Computed values

Compound	Method	Cell length a [Å]	expt.
C15 LaAl2	RPBE	8.213	a = 8.125 Å (C15)